Calculated properties

crystal & theory & cell volume V (8 atoms) [Å³] \\
\hline
sodium chloride & PBEsol & 175.0 \\